| compound | space group | case | theory | result |
|---|---|---|---|---|
| SrNi$_2$TeO$_6$ | R3, No. 146 | - | r2SCAN+U | average on-site harmonic force constant for strontium 152 N/m; average on-site harmonic force constant for nickel 177 N/m; average on-site harmonic force constant for tellurium 688 N/m; average on-site harmonic force constant for oxygen 214 N/m |
| interface between Ru(0001) and LiTaO$_3$(10$\bar{1}$0) | - | - | r2SCAN+rVV10 with HSE06 band edges | n-type SBH 1.65 eV |
| TaAs (tantalum arsenide) | I4$_1$md, No. 109 | +1.5% uniaxial strain along [001], other dimensions held | SOGGA11 | lowest Γ-point phonon frequency excluding acoustic modes (imaginary reported as negative) 113.2 cm^-1 |
| bonattite (CuSO$_4$·3H$_2$O) | - | - | r2SCAN+U | O 2p orbital occupancy per atom 5.0; occupied O 2p band center relative to the valence band maximum -3.56 eV |
| IrF$_4$ (iridium tetrafluoride) | Fdd2, No. 43 | - | r2SCAN and HSE06 | C11 88.7 GPa; C12 63.2 GPa; C13 25.5 GPa; C22 96.4 GPa; C23 30.0 GPa; C33 34.9 GPa |
| MgAl$_2$S$_4$ (magnesium thioaluminate) | Imma, No. 74 | (001) slab | r²SCAN | valence band maximum below the vacuum level 7.09 eV |
| Sr$_3$MnN$_3$ | Cmcm, No. 63 | N$_\text{i}$ (q = 0), 28-atom cell | PBEsol+DMFT | maximum dynamically screened moment of a d shell in the paramagnetic state 2.024 μ_B; maximum instantaneous local moment of a d shell 2.471 μ_B |
| Fd-3m Si(100) on I-4 Cu2ZnGeTe4(001) | - | - | r2SCAN+rVV10 with HSE06 band edges | E$_c$(Si) - E$_c$(Cu$_2$ZnGeTe$_4$) 0.49 eV |